Computed values

When B3 Nb5 Ti1 (R3, No. 146) is calculated with GGA-PBEsol, the electronic DOS in a window of about ±0.2 eV centered on the Fermi energy is 0.656 states/eV per atom.
We ran GGA-PBEsol on a (110) film of Pd1 Sn1 (thickness: approx. 10 Å) (remark: doubtful) and found that its electronic DOS in a window of about ±0.2 eV centered on the Fermi energy is 0.366 states/eV per atom.
When Mo2 Pb1 Sn3 (Fmm2, No. 42) is calculated with HSEsol, the electronic DOS in a window of about ±0.2 eV centered on the Fermi energy is 0.277 states/eV per atom.
We ran r2SCAN+SOC on ZrNbAlC (P-6m2) and found that its electronic DOS in a window of about ±0.2 eV centered on the Fermi energy is 0.369 states/eV per atom.
When Al1 Cu1 Ga2 Ge2 Sc3 (Amm2, No. 38) is calculated with r2SCAN+SOC, the electronic DOS in a window of about ±0.2 eV centered on the Fermi energy is 0.429 states/eV per atom.
When a (110) film of HfPtPb (about 11 Å thick, with Si for the outermost Pb) is calculated with r²SCAN, the electronic DOS in a window of about ±0.2 eV centered on the Fermi energy is 0.313 states/eV per atom.
When a sheet of Se2 Ta1 is calculated with r2SCAN+D3(BJ), the electronic DOS in a window of about ±0.2 eV centered on the Fermi energy is 0.577 states/eV per atom.
We ran r²SCAN on Fe3 Mn2 Ni1 Pt2 (Pmm2, No. 25) (at 3 GPa) (remark: not the ground state) and found that its electronic DOS in a window of about ±0.2 eV centered on the Fermi energy is 0.594 states/eV per atom, its degree of spin polarisation around E_F is -49.69 % and its maximum atom-resolved spin moment is 3.885 μ_B.
We ran rSCAN on Hg3 Se1 Sn1 Te3 (R3m, No. 160) and found that its electronic DOS in a window of about ±0.2 eV centered on the Fermi energy is 0.362 states/eV per atom.
We ran r²SCAN on Al1 Mg6 Sn1 (P4/mmm, No. 123) and found that its electronic DOS in a window of about ±0.2 eV centered on the Fermi energy is 0.394 states/eV per atom, its G_Hill is 26.28 GPa, its modulus of elasticity (Hill average) is 66.89 GPa, its single-crystal elastic constant C11 is 85.86 GPa, its single-crystal elastic constant C12 is 27.81 GPa and its single-crystal elastic constant C13 is 31.20 GPa.
We ran r²SCAN on Hf2 Rh1 Ru1 (P4/mmm, No. 123) and found that its electronic DOS in a window of about ±0.2 eV centered on the Fermi energy is 0.623 states/eV per atom, its ⟨v_F⟩ is 4.455 10⁵ m/s, its polarization-averaged intraband plasma energy is 5.270 eV, its in-plane Drude plasma frequency is 5.255 eV, its c-axis unscreened plasma energy is 5.301 eV and its direction-averaged ρλ is 10.45 10⁻¹⁶ Ω m².
When InRhPdZn (F-43m) is calculated with r2SCAN+rVV10, the electronic DOS in a window of about ±0.2 eV centered on the Fermi energy is 0.463 states/eV per atom and the ⟨v_F⟩ is 5.616 10⁵ m/s.
We ran rev-vdW-DF2 on Mo1 Nb1 O4(100) surface (I-4m2, No. 119) (7.9 Å thick) and found that its electronic DOS in a window of about ±0.2 eV centered on the Fermi energy is 0.241 states/eV per atom.
When TaSiC2 (Pmn21) is calculated with GGA-PBEsol, the electronic DOS in a window of about ±0.2 eV centered on the Fermi energy is 0.375 states/eV per atom, the G_Hill is 77.33 GPa, the modulus of elasticity (Hill average) is 206.7 GPa, the Poisson's ratio (Hill) is 0.337, the v_L (polycrystal) is 6.245 km s⁻¹ and the polycrystalline transverse sound velocity is 3.100 km s⁻¹.
We ran rMS-RPBEl on Ag2 Ca1 Ga4 Y1 (Amm2, No. 38) and found that its electronic DOS in a window of about ±0.2 eV centered on the Fermi energy is 0.304 states/eV per atom.
We ran HSE06 on Co5 Cu1 P1 (P4/mmm, No. 123) and found that its electronic DOS in a window of about ±0.2 eV centered on the Fermi energy is 0.297 states/eV per atom, its degree of spin polarisation around E_F is -25.11 % and its maximum atom-resolved spin moment is 2.090 μ_B.
We ran r2SCAN+SOC on Al4 Ba1 Ca1 Pd2 (Amm2, No. 38) and found that its electronic DOS in a window of about ±0.2 eV centered on the Fermi energy is 0.365 states/eV per atom.
When Co1 W2 (I4/mcm, No. 140) is calculated with HSE06, the electronic DOS in a window of about ±0.2 eV centered on the Fermi energy is 0.569 states/eV per atom.
We ran TM on Ba1 Bi1 O6 Pt1 (P312, No. 149) and found that its electronic DOS in a window of about ±0.2 eV centered on the Fermi energy is 0.872 states/eV per atom.
When Al3 O1 (P6322, No. 182) (at the lattice parameters of Sc3O) is calculated with GGA-PBEsol, the electronic DOS in a window of about ±0.2 eV centered on the Fermi energy is 0.357 states/eV per atom.
When Ba1 Cu1 Ge3 (I4mm, No. 107) is calculated with GGA-PBEsol, the electronic DOS in a window of about ±0.2 eV centered on the Fermi energy is 0.206 states/eV per atom, the G_Hill is 40.51 GPa, the modulus of elasticity (Hill average) is 101.9 GPa, the single-crystal elastic constant C11 is 109.1 GPa, the single-crystal elastic constant C12 is 61.59 GPa and the single-crystal elastic constant C13 is 43.80 GPa.
When B2 TaRu (Pm-3m) (at 3 GPa) is calculated with r²SCAN, the electronic DOS in a window of about ±0.2 eV centered on the Fermi energy is 1.494 states/eV per atom and the ⟨v_F⟩ is 3.531 10⁵ m/s.
When Al2 Cu2 Pt1 (P3m1, No. 156) is calculated with r²SCAN, the electronic DOS in a window of about ±0.2 eV centered on the Fermi energy is 0.302 states/eV per atom.
We ran TPSS on Br3 Hg1 Rb1 (Pm-3m, No. 221) and found that its electronic DOS in a window of about ±0.2 eV centered on the Fermi energy is 0.164 states/eV per atom.
We ran r²SCAN on B2 Cr1 V1 (Amm2, No. 38) (ε_biax = +2.25% in the (001) plane) and found that its electronic DOS in a window of about ±0.2 eV centered on the Fermi energy is 0.543 states/eV per atom, its ⟨v_F⟩ is 3.531 10⁵ m/s, its strain energy is 17.36 meV/atom and its average in-plane stress (tensile positive) is 14.08 GPa.
We ran GGA-PBEsol on Co2 Dy1 Ti2 (I4/mmm, No. 139) and found that its electronic DOS in a window of about ±0.2 eV centered on the Fermi energy is 2.403 states/eV per atom, its degree of spin polarisation around E_F is -63.49 % and its maximum atom-resolved spin moment is 4.782 μ_B.
When In1 N4 P3 (Cm, No. 8) is calculated with GGA-PBEsol, the electronic DOS in a window of about ±0.2 eV centered on the Fermi energy is 0.234 states/eV per atom.
We ran HSEsol on Al4AsSbBi2 (P2/m) (at 2 GPa) and found that its electronic DOS in a window of about ±0.2 eV centered on the Fermi energy is 0.358 states/eV per atom.
We ran GGA-PBEsol on Cu2SiSe3 (Imm2) and found that its electronic DOS in a window of about ±0.2 eV centered on the Fermi energy is 0.106 states/eV per atom, its G_Hill is 30.08 GPa, its modulus of elasticity (Hill average) is 79.66 GPa, its Poisson's ratio (Hill) is 0.324, its v_L (polycrystal) is 4.653 km s⁻¹ and its polycrystalline transverse sound velocity is 2.373 km s⁻¹.
We ran HISS on P1 S2 Sc1 (C2/c, No. 15) and found that its electronic DOS in a window of about ±0.2 eV centered on the Fermi energy is 0.317 states/eV per atom.
When NbTa4PtAl2 (Pm) is calculated with r²SCAN (remark: doubtful), the electronic DOS in a window of about ±0.2 eV centered on the Fermi energy is 0.550 states/eV per atom.
When Hf1 Ta2 W3 (Amm2, No. 38) (at the lattice parameters of TiTa2W3) is calculated with HSE06, the electronic DOS in a window of about ±0.2 eV centered on the Fermi energy is 0.687 states/eV per atom.